Formula; Symmetry; Functional; net magnetisation [μB per formula unit]
Zr4CdC3; R-3m; r2SCAN meta-GGA; 0.00
Hf2Bi; I4/mmm; r2SCAN meta-GGA; 0.00